Q: What does r2SCAN give for PdNb2O6 (C2/c) (at T = 300 K)?
A: The median mean free path of heat-carrying phonons is 34 nm, the median speed of heat-carrying phonons is 2.9 km s⁻¹ and the median lifetime of heat-carrying phonons is 10 ps.

Q: What does r2SCAN give for LiBaBO3 (P2_1/c) (at T = 300 K)?
A: The median mean free path of heat-carrying phonons is 17 nm, the median speed of heat-carrying phonons is 2.5 km s⁻¹ and the median lifetime of heat-carrying phonons is 6.1 ps.

Q: What does r2SCAN+rVV10 give for Sr2GeSe2S2 (Ama2) (at T = 300 K)?
A: The median mean free path of heat-carrying phonons is 22 nm, the median speed of heat-carrying phonons is 2.1 km s⁻¹ and the median lifetime of heat-carrying phonons is 9.7 ps.

Task: estimate the r2SCAN result for CaGe2NbO7 (C2) (at T = 300 K).
Answer: median mean free path of heat-carrying phonons 2.4 nm, median speed of heat-carrying phonons 2.6 km s⁻¹ and median lifetime of heat-carrying phonons 1.0 ps